DFT results

Compound & Space group & Method & Remark & Result \\
\hline
Sn7Si & P-43m & DFT-PBEsol & - & cell volume V 262.5 Å³; number of formula units Z 1 \\
Na$_{3}$Li$_{3}$Cl$_{4}$Br$_{2}$ & C2/m, monoclinic & DFT-PBEsol & - & unit cell volume (24 atoms) 491.8 Å³; volume per atom 20.49 Å³ \\
AgGaGeSe$_{4}$ & I$\bar{4}$, tetragonal & DFT-PBEsol & - & cell volume (14 atoms) 341.2 Å³ \\
SnGeO3 & P-31m & DFT-r2SCAN & - & unit cell volume 208.8 Å³; number of formula units Z 2; volume per atom 20.88 Å³ \\
ordered In$_{0.5}$Ga$_{0.5}$Sb & P3m1, trigonal & PET-OMAD-S (machine-learned potential) & - & volume of the conventional unit cell 126.2 Å³; number of atoms in the cell 4 \\
Sr$_{2}$InGaSe$_{5}$ & Cmc2$_{1}$, orthorhombic & r²SCAN+rVV10 & - & volume of the unit cell 942.1 Å³; number of formula units Z 4 \\
BaSrMgAs$_{2}$ & Cmc2$_{1}$, orthorhombic & DFT-PBEsol & - & volume of the conventional unit cell 592.0 Å³; number of formula units Z 4 \\
Zr2Zn2GaAl & P-6m2 & HSEsol & - & unit cell volume (6 atoms) 101.7 Å³ \\
Au4Sn3 & I-43d & DFT-r2SCAN & - & unit cell volume (Z = 4) 600.0 Å³ \\
CrCo$_{5}$ & Cm, monoclinic & DFT-PBEsol & doubtful & unit-cell volume (Z = 2) 123.4 Å³ \\
La$_{2}$PtTe & R$\bar{3}$m, rhombohedral & BEEF-vdW & - & cell volume (hexagonal axes, 12 atoms) 383.0 Å³; volume per atom 31.92 Å³ \\
Ba2CaCl6 & P-62m & DFT-r2SCAN & - & cell volume V 240.8 Å³; number of formula units Z 1; volume per atom 26.76 Å³ \\
Ba3ZrO5 & P-4n2 & DFT-r2SCAN & - & unit cell volume (Z = 4) 652.0 Å³ \\
NiAs-type NiTe & P63/mmc & DFT-r2SCAN & - & cell volume 73.04 Å³; number of atoms in the cell 4 \\
RhSb$_{3}$Se$_{8}$ & R$\bar{3}$m, rhombohedral & r²SCAN+D3(BJ) & - & volume of the unit cell (hexagonal axes) 895.1 Å³; number of formula units Z 3 \\
Cs$_{3}$La$_{8}$Ge$_{7}$Se$_{9}$ & Cm, monoclinic & DFT-r2SCAN & - & volume of the conventional unit cell 1756 Å³; number of formula units Z 2 \\
RuNiZnGa & F$\bar{4}$3m, cubic & optB88-vdW & - & cell volume V 210.0 Å³; number of atoms in the cell 16 \\
NbMo$_{4}$ & I4/m, tetragonal & DFT-PBEsol & - & cell volume V (Z = 2) 157.2 Å³ \\
HoIr$_{3}$Ge$_{7}$ & R$\bar{3}$c, rhombohedral & r²SCAN+rVV10 & - & cell volume (hexagonal axes, Z = 6) 1098 Å³ \\
BiI & Pm$\bar{3}$m, cubic & DFT (LDA) & - & volume of the unit cell (Z = 1) 61.02 Å³; volume per atom 30.51 Å³ \\
MgCd$_{2}$Sn$_{2}$Se$_{5}$ & R$\bar{3}$m, rhombohedral & DFT-HSE06 & - & unit-cell volume (hexagonal axes) 726.3 Å³; number of formula units Z 3 \\
K$_{2}$TaSbO$_{6}$ & P4/mmm, tetragonal & DFT-r2SCAN & - & volume of the conventional unit cell (10 atoms) 125.7 Å³ \\
TiTa$_{3}$Nb$_{2}$Sn$_{2}$ & Pmm2, orthorhombic & DFT-PBE & - & unit cell volume (Z = 1) 149.6 Å³ \\
Sn & P-62m & DFT-r2SCAN & - & unit cell volume 243.4 Å³; number of atoms in the cell 9 \\
HfRhNiSn & F$\bar{4}$3m, cubic & SevenNet-0 (machine-learned potential) & - & conventional cell volume 264.3 Å³; number of formula units Z 4; volume per atom 16.52 Å³ \\
ordered Ti$_{0.5}$Zr$_{0.5}$O$_{2}$ & P2$_{1}$/c, monoclinic & DFT-PBE & - & unit cell volume (12 atoms) 141.5 Å³ \\
NbRe$_{2}$Se$_{2}$Te$_{4}$ & P3m1, trigonal & r²SCAN+rVV10 & - & volume of the conventional unit cell (9 atoms) 227.4 Å³; volume per atom 25.27 Å³ \\
NbZr$_{2}$TiSi$_{8}$ & Amm2, orthorhombic & DFT-PBEsol & - & volume of the conventional unit cell 367.3 Å³; number of formula units Z 2 \\
hcp Ru & P63/mmc & LAK & - & volume of the conventional unit cell (2 atoms) 28.02 Å³; volume per atom 14.01 Å³ \\
LuO(NO$_{3}$) & I$\bar{4}$, tetragonal & r²SCANh & - & conventional cell volume (Z = 8) 856.8 Å³ \\
BiAsSe$_{3}$ & R3m, rhombohedral & r²SCAN+D4 & - & unit cell volume (hexagonal axes, Z = 3) 390.4 Å³ \\
CsYIn$_{2}$Br$_{6}$ & R3, rhombohedral & DFT-HSE06 & - & unit-cell volume (hexagonal axes, 30 atoms) 1280 Å³ \\